Calculations on amorphous Zn70Sn30 oxide with r2SCAN+rVV10 (remark: a learned potential made the glass) yield a Cahill–Pohl κ_min at 300 K of 0.97 W m-1 K-1, a Cahill–Pohl κ_min(T → ∞) of 1.1 W m-1 K-1, a P-wave velocity VP of 5.24 km s⁻¹ and a transverse elastic wave velocity of 2.59 km s⁻¹.
With DFT (r2SCAN), we obtain for the (010) surface of clinopyroxene MgGeO3 [C2/c] (ending in 2 O over Mg) a mean in-plane tensile surface stress of 0.9 N/m.
With r2SCAN+rVV10, we obtain for TlInBrCl [R3m] an EFG tensor eigenvalue Vzz for Tl of -4.67 ×10²¹ V/m², a Tl quadrupolar asymmetry parameter ηQ of 0.00, an EFG tensor eigenvalue Vzz for In of -1.10 ×10²¹ V/m², an In quadrupolar asymmetry parameter ηQ of 0.00, an In quadrupolar coupling magnitude of 20.5 MHz and a maximum indium nuclear quadrupole resonance (NQR) frequency of 3.42 MHz.
With DFT (r2SCAN), we obtain for CaIr2Al10 [Cmcm] an occupation n_5d per Ir atom of 8.2, an occupied Ir 5d band centre relative to EF of -4.02 eV, an occupation n_3p per Al atom of 2.2 and an occupied Al 3p band centre relative to EF of -4.41 eV.
With DFT (r2SCAN), we obtain for K2FeNp3O12 [C2/m] an absolute local spin moment on Fe including SOC of 3.83 μB and a spin contribution to the total magnetic moment with SOC of 6.85 μB per formula unit.
With DFT (r2SCAN), we obtain for Sr2Pt4GeSb3 [P-4m2] a N(EF) of 0.47 per eV per atom.
With r2SCAN+rVV10, we obtain for a-Hf0.74Mg0.19Al0.07OxNy (N/(N+O) = 0.48) (remark: a learned potential made the glass; this method failed its lab check; its conductivities tend to be low) a thermal conductivity (Allen-Feldman, 300 K) of 0.769 W m-1 K-1 and a thermal diffusivity at 300 K of 0.314 mm²/s.
With DFT (r2SCAN), we obtain for SrPdGa3 [Cmcm] a u_rms(Sr) along a at 298 K of 0.094 Å, a root mean square displacement (RMSD) of Sr along the crystallographic b axis at 298 K of 0.090 Å, a Sr c-axis RMS displacement at 298 K of 0.087 Å, a u_rms(Pd) along a at 298 K of 0.088 Å, a root mean square displacement (RMSD) of Pd along the crystallographic b axis at 298 K of 0.090 Å and a Pd c-axis RMS displacement at 298 K of 0.099 Å.
With DFT (r2SCAN), we obtain for the (21-1) PbTh3O8 surface [P4/nbm] a surface formation energy of 0.93 J/m^2.
With DFT (LDA), we obtain for Ag2B2TeSe3 [P1] (remark: doubtful) a reciprocal of the direction-averaged inverse hole effective mass of 0.266 m_0.
Calculations on Bi15Po2O16Cl15 [P4mm] with r2SCAN+rVV10 yield a compression modulus of 52 GPa.
With r2SCAN+rVV10 with HSE06 band edges, we obtain for a fluorine dopant on a tellurium site in Cd2ZnTe3 [Cc] (crystallographic site 4a located at 0.14, 0.08, 0.38) a ZPL energy for electron capture by the 0 charge state of 1.10 eV, a ⟨ħω⟩ (e⁻ capture, initial q = 0) of 11 meV and a configuration-coordinate crossing-point barrier for electron capture by the 0 charge state of 0.00 eV.